Calculated properties

compound	symmetry	theory	remark	result
Tutton salt Rb₂Mg(SO₄)₂·6H₂O	-	r2SCAN	-	unit cell volume (Z = 2) 681.4 Å³
NbW4	C2/m	r2SCAN	-	unit cell volume (10 atoms) 162.4 Å³
Fe₃Ga₂Mn	C2/c	r2SCAN	-	unit cell volume 602.9 Å³; number of formula units Z 8
Nb8Ni3Pt	C2/m	r2SCAN	-	unit cell volume (24 atoms) 379.3 Å³; volume per atom 15.80 Å³
LaNi₄Pt	Cmmm	r2SCAN	-	unit cell volume 178.6 Å³; number of atoms in the cell 12; volume per atom 14.88 Å³
Pb₃STe₂	P-3m1	optB88-vdW	-	unit cell volume (6 atoms) 199.3 Å³; volume per atom 33.22 Å³
Ru₂SbY	Fm-3m	r²SCAN+rVV10	-	unit cell volume (Z = 4) 278.2 Å³
B20 ruthenium monosilicide	-	r²SCAN0	-	unit cell volume (Z = 4) 101.4 Å³
RbTcF5	P4/mmm	r²SCAN+rVV10	-	unit cell volume (7 atoms) 126.9 Å³; volume per atom 18.13 Å³
ordered TaW₀.₅Mo₁.₅	Amm2	EAM (force field)	-	unit cell volume (12 atoms) 196.4 Å³
HfTe₈TiZr₂	P2/m	rVV10	-	unit cell volume 366.0 Å³; number of formula units Z 1
RbTlS	R3m	LDA	-	unit cell volume (hexagonal axes) 283.4 Å³; number of atoms in the cell 9
GaPt₃Sc₄	Im-3m	r2SCAN	-	unit cell volume 286.6 Å³; number of formula units Z 2; volume per atom 17.91 Å³
SeSi₂	P2₁/m	rev-vdW-DF2	doubtful: it relaxed to a cell whose proportions differ from the given one's by over 8%	unit cell volume 137.1 Å³; number of formula units Z 2; volume per atom 22.85 Å³
Ba2IrCuAl4	Amm2	r2SCAN	-	unit cell volume (16 atoms) 381.7 Å³; volume per atom 23.86 Å³
CuMoO₄	Cmmm	LDA	doubtful	unit cell volume (Z = 2) 125.2 Å³